Simulation summary

At the r²SCAN+rVV10 level, K₂Cu₂PaTe₄ in C2/m shows a unit cell volume of 539.8 Å³ and a number of atoms in the cell of 18.

According to r2SCAN, titanium oxyfluoride (TiOF₂) in P2/m has a cell volume of 166.6 Å³ and a number of atoms in the cell of 12.